Computed values

Q: What does PET-OMat-S (machine-learned potential) give for Sc5Ga3N8 in Cmmm?
A: The unit-cell volume is 352.4 Å³, the number of formula units Z is 2 and the volume per atom is 11.01 Å³.